Calculated properties

r²SCAN gives Chevrel-phase CuMo₃S₄ (No. 2) a total magnetic moment of 0.00 μB/formula unit.
r²SCAN predicts that HT-TiPtGe has a total magnetic moment of 0.00 μB/formula unit.
r2SCAN+rVV10 gives TlF (No. 57) a total magnetic moment of 0.00 μB/formula unit.
r²SCAN predicts that GdNiIn₄Ge₂ (No. 166) (remark: another spin order may be lower) has a total magnetic moment of 6.97 μB/formula unit.
r²SCAN gives CuHf6O13 (P-1) a total magnetic moment of 0.00 μB/formula unit.
r2SCAN+rVV10 predicts that WMoS₄ (No. 59) has a total magnetic moment of 0.00 μB/formula unit.
r²SCAN gives MnPd₁₅Au₄ (No. 123) a total magnetic moment of 7.61 μB/formula unit.
r²SCAN gives Ce₂Mn₂Cu₆Zn₉ (No. 166) a total magnetic moment of 0.00 μB/formula unit.
r2SCANh gives In₃AlN₄ (No. 8) a total magnetic moment of 0.00 μB/formula unit.
r2SCANh predicts that La₂TiH₂O₄ (No. 42) has a total magnetic moment of 0.00 μB/formula unit.
HSE06 predicts that Eu2In6Cd (P-3m1) (remark: another spin order may be lower) has a total magnetic moment of 14.41 μB/formula unit.
r²SCAN gives Ga₂₇As₂₆N (No. 216) a total magnetic moment of 0.00 μB/formula unit.
LDA predicts that Pt2Fe3 (I4/mmm) has a total magnetic moment of 8.53 μB/formula unit.
r²SCAN gives CuZn₂Ga (No. 62) a total magnetic moment of 0.00 μB/formula unit.
r²SCAN gives PdF₃ (No. 167) a total magnetic moment of 1.0 μB/formula unit.
PBE gives Pd₅As (No. 12) a total magnetic moment of 0.00 μB/formula unit.
r2SCAN+rVV10 predicts that Ba₂Fe₁₃O₂₂ (No. 64) (remark: another spin order may be lower) has a total magnetic moment of 61.98 μB/formula unit.
PBEsol gives CrFe₅Al₄ (No. 123) (remark: other calculations of this phase find no net moment) a total magnetic moment of 1.34 μB/formula unit.
r²SCAN gives SrCa₂In₂Ge (No. 63) a total magnetic moment of 0.00 μB/formula unit.
PBE gives cristobalite-type BAsO₄ (No. 82) a total magnetic moment of 0.00 μB/formula unit.
r2SCAN+U gives RaEuCuFeO₅ (No. 99) a total magnetic moment of 0.00 μB/formula unit.
r2SCAN+U gives Mn₄AsBr₅ (No. 1) a total magnetic moment of 0.00 μB/formula unit.
r2SCANh gives BeSnAsP (No. 9) a total magnetic moment of 0.00 μB/formula unit.
HSEsol gives monoclinic TlGaS₂ a total magnetic moment of 0.00 μB/formula unit.
r²SCAN gives Cs₆NiO₄ (No. 186) (remark: another spin order may be lower) a total magnetic moment of 2.00 μB/formula unit.
r2SCAN+rVV10 gives Na₃SrEu₂Sb₂As (No. 38) a total magnetic moment of 14.00 μB/formula unit.
r²SCAN gives La2YCr3O9 (P63cm) (remark: another spin order may be lower) a total magnetic moment of 9.0 μB/formula unit.
r2SCAN+rVV10 gives KBaI3 (R3c) a total magnetic moment of 0.00 μB/formula unit.
r2SCAN+rVV10 gives CrSnSe3 (R-3) a total magnetic moment of 3.0 μB/formula unit.
r²SCAN predicts that CaCuO(AsO₄) (No. 19) has a total magnetic moment of 0.00 μB/formula unit.
r²SCAN gives AmMoO₄Br (No. 2) a total magnetic moment of 0.00 μB/formula unit.
r²SCAN gives AgTeO₄ (No. 2) a total magnetic moment of 0.00 μB/formula unit.